{"compound": "ZnInSiN3", "space_group": "Cc", "method": "DFT-PBEsol", "unit cell volume (24 atoms) [Å³]": 283.1}